Simulation summary

| Compound | Theory | Result |
|---|---|---|
| Fm-3m PaAs(100) on C2/m As2Te3(100) | r²SCAN+rVV10 | shortest distance across 3.07 Å; interface dipole -0.79 eV |
| P42/mnm MgH2(110) on Fd-3m Si(100) | r²SCAN+rVV10 | shortest distance across 1.57 Å; interface dipole -1.14 eV |
| Fm-3m Ba2MgWO6(110) on Ia-3d Y3Al5O12(110) | r²SCAN+rVV10 | shortest distance across 1.79 Å |
| C (0001) (P6_3/mmc)/CrI3 (0001) (R-3) interface | r²SCAN+rVV10 | shortest distance across 3.48 Å; interface dipole -0.794 eV |
| SrNbO3 (010) (Pnma)/Si (100) (Fd-3m) interface | r²SCAN+rVV10 | shortest distance across 2.64 Å; interface dipole -2.94 eV |
| Zr3Al3C5 (0001) (P6_3/mmc)/SrBi2Ta2O9 (100) (Cmc2_1) interface | r²SCAN+rVV10 | shortest distance across 1.76 Å; interface dipole -1.91 eV |
| SiO2 (10-10) (P3_221)/NdGaO3 (110) (Pnma) interface | r²SCAN+rVV10 | shortest distance across 1.65 Å |
| Ti3AlN (100) (Pm-3m)/KMgF3 (100) (Pm-3m) interface | r²SCAN+rVV10 | shortest distance across 2.10 Å; interface dipole 1.78 eV |
| CaMoO4 (001) (I4_1/a)/Cu2ZnSnS4 (100) (I-4) interface | r²SCAN+rVV10 | shortest distance across 1.94 Å |
| Rh2P (111) (Fm-3m)/Ba3Nb2O8 (0001) (R-3m) interface | r²SCAN+rVV10 | shortest distance across 2.20 Å; interface dipole 2.41 eV |
| Zn (0001) (P6_3/mmc)/Ag2O (110) (Pn-3m) interface | r²SCAN+rVV10 | shortest distance across 1.91 Å; interface dipole 0.23 eV |
| MgAg (110) (Pm-3m)/Si3N4 (10-10) (P6_3/m) interface | r²SCAN+rVV10 | shortest distance across 1.99 Å; interface dipole -1.48 eV |
| Ni3P (100) (I-4)/CsH (100) (Fm-3m) interface, coincidence cell 2 | r²SCAN+rVV10 | shortest distance across 1.58 Å; interface dipole 4.04 eV |
| PdF4 (100) (Fdd2)/SnO2 (101) (P4_2/mnm) interface | r²SCAN+rVV10 | shortest distance across 1.90 Å |
| Na3P (0001) (P6_3/mmc)/SiO2 (101) (P4_12_12) interface | r²SCAN+rVV10 | shortest distance across 2.17 Å; interface dipole -4.61 eV |
| PrCd (100) (Pm-3m)/NaCl (100) (Fm-3m) interface | r²SCAN+rVV10 | shortest distance across 2.95 Å; interface dipole 1.27 eV |
| Ag (111) (Fm-3m)/NiTiO3 (0001) (R-3) interface | r²SCAN+rVV10 | shortest distance across 2.67 Å; interface dipole 0.401 eV |
| P4/mmm BaNb7O9(001) on F-43m ZnS(110) | r²SCAN+rVV10 | shortest distance across 2.74 Å; interface dipole -1.39 eV |
| P63/mmc Ti2AlC(0001) on I-4 BAsO4(100) | r²SCAN+rVV10 | shortest distance across 1.92 Å; interface dipole -1.48 eV |
| CrO2 (101) (P4_2/mnm)/SrAu2O4 (110) (I4_1/a) interface | r²SCAN+rVV10 | shortest distance across 1.62 Å; interface dipole 1.00 eV |
| CoSn2 (110) (I4/mcm)/Bi2OS2 (001) (P4/nmm) interface | r²SCAN+rVV10 | shortest distance across 2.21 Å |
| ZrMo2 (111) (Fd-3m)/RuAl2 (001) (Fddd) interface | r²SCAN+rVV10 | shortest distance across 2.61 Å; interface dipole 0.159 eV |
| YPd3 (110) (Pm-3m)/ZnAl2O4 (110) (Fd-3m) interface | r²SCAN+rVV10 | shortest distance across 2.16 Å |
| Al (111) (Fm-3m)/Te2O5 (001) (P2_1) interface | r²SCAN+rVV10 | shortest distance across 1.80 Å; interface dipole -1.89 eV |